{"formula": "Hf5ZrCo6", "sg": "Immm", "xc": "r2SCAN", "energy above hull [meV/atom]": 2, "cohesive energy [eV/atom]": 5.88, "states at Fermi level [per eV per atom]": 0.41, "unenhanced Sommerfeld coefficient [mJ/(mol K²)]": 11.6, "density [g/cm³]": 11.54, "formation energy with spin-orbit coupling [eV/atom]": -0.403}